Simulation summary

With r²SCAN, we obtain for monoclinic Y2GaAl2 (C2/m) a theoretical Eg of 0.0 eV.

With evGW0@PBEsol, we obtain for neutral antisite Sc on the Y sublattice (Sc(Y)) (site 2 of 2) in monoclinic Y3Sc2InN6 (P2/m) (calculated in a cell of 24 atoms) a theoretical largest Eg near the Fermi energy of 1.333 eV and a theoretical HOMO-LUMO gap of 1.333 eV.